[PET-MAD-S 1.6 (machine-learned potential)] NbTa7 (Im-3m): cell volume = 290.7 Å³, number of formula units Z = 2
[DFT (r2SCAN)] Cu4PdNi2Co3 (P4/mmm): cell volume (Z = 2) = 228.2 Å³
[Stillinger-Weber (force field)] Cd8Se3STe4 (P3m1): cell volume (16 atoms) = 485.3 Å³, volume per atom = 30.33 Å³
[DFT (r2SCAN)] CaLa2B10O19 (C2): cell volume = 661.8 Å³, number of formula units Z = 2
[r²SCAN+D3(BJ)] B3 aluminum phosphide: cell volume (8 atoms) = 162.5 Å³
[DFT (r2SCAN)] AuAlO2 (Pna21): cell volume = 220.4 Å³, number of atoms in the cell = 16
[DFT (PBEsol)] MoAgCsS4 (F-43m): cell volume (Z = 4) = 1194 Å³
[DFT (r2SCAN)] HfZnF6 (R-3): cell volume (hexagonal axes) = 348.0 Å³, number of atoms in the cell = 24
[SCAN+rVV10] Al2STe2 (Imm2): cell volume = 287.9 Å³, number of atoms in the cell = 10, volume per atom = 28.79 Å³
[DFT (PBEsol)] AuBa2P (Fm-3m): cell volume (16 atoms) = 463.0 Å³
[PET-MAD-S 1.6+D3(BJ) (machine-learned potential)] 1T-HfS2 (P-3m1): cell volume (Z = 1) = 67.08 Å³, volume per atom = 22.36 Å³
[DFT (r2SCAN)] Cu3In (I4/mmm): cell volume = 110.5 Å³, number of formula units Z = 2
[PET-OMat-S (machine-learned potential)] Pd2Co3Pt2Ni (I-4m2): cell volume = 213.0 Å³, number of atoms in the cell = 16
[DFT (r2SCAN)] SnInNi3Se2 (R-3m): cell volume (hexagonal axes, Z = 3) = 358.7 Å³
[PET-OMat-S (machine-learned potential)] InAlHf2Sc4C2 (I4/mmm): cell volume = 366.5 Å³, number of formula units Z = 2
[rev-vdW-DF2] Au2Ag2CsRbP2 (C2): cell volume (16 atoms) = 521.7 Å³, volume per atom = 32.60 Å³
[DFT (r2SCAN)] rock-salt lanthanum phosphide (Fm-3m): cell volume (8 atoms) = 223.8 Å³, volume per atom = 27.98 Å³
[hybrid DFT (HSE06)] Cu2Ba2S3 (C2/m): cell volume (Z = 2) = 366.4 Å³, volume per atom = 26.17 Å³
[Stillinger-Weber (force field)] cadmoselite (cadmium selenide): cell volume = 110.7 Å³, number of atoms in the cell = 4
[DFT (r2SCAN)] Ru4WTa5 (P4/mmm): cell volume = 159.7 Å³, number of atoms in the cell = 10
[DFT (PBEsol)] Cd3PCl3 (Pm): cell volume = 210.6 Å³, number of formula units Z = 1
[DFT (PBEsol)] Sn4LiNaCl10 (I422): cell volume = 785.5 Å³, number of formula units Z = 2
[rev-vdW-DF2] GeBiSbTe4 (R3m): cell volume (hexagonal axes, 21 atoms) = 669.9 Å³, volume per atom = 31.90 Å³
[PET-MAD-S 1.6 (machine-learned potential)] OsTe2 (osmium ditelluride) (Pnnm): cell volume (Z = 2) = 140.1 Å³, volume per atom = 23.35 Å³
[SevenNet-l3i5+D3(BJ) (machine-learned potential)] ScLaMgO4 (Aem2): cell volume = 355.1 Å³, number of formula units Z = 4
[rVV10] GaInSb2Se2Te4 (Pm): cell volume = 303.5 Å³, number of atoms in the cell = 10
[DFT (PBEsol)] SnCs2Cl3Br (I4mm): cell volume (14 atoms) = 530.8 Å³
[DFT (PBE)] CuSc2SiN4 (P-6m2): cell volume (Z = 1) = 94.15 Å³
[DFT (PBEsol)] BiRbTe2 (P63/mmc): cell volume = 301.8 Å³, number of atoms in the cell = 8, volume per atom = 37.73 Å³
[DFT (PBEsol)] Ga3CuK2Se6 (C2/c): cell volume = 2482 Å³, number of formula units Z = 8
[DFT (PBEsol)] AlAu4U (F-43m): cell volume = 462.9 Å³, number of formula units Z = 4
[r²SCAN+D3] PF5 (phosphorus pentafluoride) (P63/mmc): cell volume (12 atoms) = 154.7 Å³